Computed values

Calculations on InGaN$_{2}$ (Pmc2$_{1}$, orthorhombic) with r2SCAN+rVV10 yield a unit-cell volume (8 atoms) of 105.9 Å³. Calculations on YScTa2O8 (C2) with PBE yield a unit-cell volume (Z = 2) of 286.5 Å³ and a volume per atom of 11.94 Å³. Calculations on Ba2CrUO6 (Fm-3m) with r2SCAN yield a unit-cell volume (40 atoms) of 574.8 Å³. Calculations on Ta$_{5}$W$_{4}$Os$_{9}$Rh$_{2}$ (I4/m, tetragonal) with PBE yield a unit-cell volume of 626.4 Å³ and a number of atoms in the cell of 40.